DFT results

orthorhombic DyGaO₃ (Pnma) / DFT (r2SCAN) / conventional cell volume (Z = 4): 218.6 Å³
rhombohedral Cu₂Te₂Se (R-3m) / DFT (PBEsol) / cell volume (hexagonal axes): 319.8 Å³ / number of formula units Z: 3